Calculated properties

According to MS-PBEl, orthorhombic Pd₃Ag (Pmm2, #25) has a unit-cell volume (4 atoms) of 61.33 Å³. At the PBE+U level, orthorhombic Pb₃ZrTi₂O₉ (Cmm2, #35) shows a unit-cell volume (Z = 2) of 413.2 Å³ and a volume per atom of 13.77 Å³. According to DFT (PBE), α-MoB₂ (P6/mmm, #191) has a conventional cell volume (Z = 1) of 26.39 Å³. At the SevenNet-0 (machine-learned potential) level, hexagonal BaRh₂Zn₃ (P6/mmm, #191) (remark: doubtful: it relaxed to a cell whose proportions differ from the given one's by over 8%) shows a volume of the unit cell of 117.9 Å³ and a number of atoms in the cell of 6. According to vdW-DF-cx, MnNi (P4/mmm) has a volume of the conventional unit cell (2 atoms) of 22.36 Å³. At the PET-MAD-S 1.6 (machine-learned potential) level, ilmenite NaBiO₃ shows a conventional cell volume (hexagonal axes) of 428.8 Å³ and a number of formula units Z of 6. At the EAM (force field) level, orthorhombic ZrFe₃Co₂ (Imm2, #44) shows a unit cell volume of 151.2 Å³ and a number of atoms in the cell of 12. At the DFT (PBE) level, monoclinic GeTi₂O₆ (C2, #5) shows a volume of the conventional unit cell (18 atoms) of 325.3 Å³ and a volume per atom of 18.07 Å³. At the r²SCAN+rVV10 level, 3R-MoSSe (R3m) shows a volume of the conventional unit cell (hexagonal axes) of 173.2 Å³ and a number of atoms in the cell of 9. At the r²SCAN+rVV10 level, La6GeSi2Br3 (C2/m) shows a unit cell volume of 726.0 Å³ and a number of atoms in the cell of 24. At the MACE-MPA-0 (machine-learned potential) level, cubic TcO₂ (Fm3̄m, #225) shows a conventional cell volume of 121.8 Å³ and a number of formula units Z of 4. According to DFT (PBEsol), orthorhombic WTi₃C₄ (Pmm2, #25) has a volume of the unit cell of 83.88 Å³ and a number of formula units Z of 1. At the r2SCAN meta-GGA level, Sc4InN2S (P-6m2) shows a unit cell volume of 126.3 Å³ and a number of formula units Z of 1. At the r²SCAN+rVV10 level, Li3MgPt4Te4 (P-43m) shows a unit-cell volume (12 atoms) of 238.0 Å³. At the MACE-MPA-0 (machine-learned potential) level, trigonal LaAgZnAs₂ (P3m1, #156) shows a conventional cell volume (5 atoms) of 115.0 Å³. At the r²SCAN+rVV10 level, NiSnO3 (R-3) shows a conventional cell volume (hexagonal axes) of 329.8 Å³ and a number of atoms in the cell of 30. At the DFT (PBEsol) level, ZrTiGe2 (Pmma) shows a cell volume V (8 atoms) of 137.3 Å³ and a volume per atom of 17.16 Å³. According to DFT-LDA, trigonal GeSSe (P3̄m1, #164) has a volume of the conventional unit cell of 120.6 Å³, a number of atoms in the cell of 6 and a volume per atom of 20.11 Å³. According to PET-OMat-S (machine-learned potential), monoclinic Be₄SbAsN₆ (Cm, #8) has a conventional cell volume of 224.3 Å³ and a number of formula units Z of 2. At the DFT (PBEsol) level, hexagonal Ti₃Pd₃GeSi₂ (P6̄2m, #189) shows a volume of the unit cell (9 atoms) of 133.2 Å³. According to EAM (force field), 2H-Au has a unit cell volume (2 atoms) of 33.66 Å³ and a volume per atom of 16.83 Å³. At the SevenNet-0 (machine-learned potential) level, Pb3O4 (Pbam) shows a unit cell volume of 252.2 Å³ and a number of atoms in the cell of 14. According to HISS, MgCd2Pd3Zn2 (Immm) has a cell volume (Z = 2) of 258.6 Å³. At the r2SCAN meta-GGA level, tetragonal Mg₄Co₂Rh₅As₃P₃ (P4/mmm, #123) shows a unit-cell volume (34 atoms) of 489.6 Å³.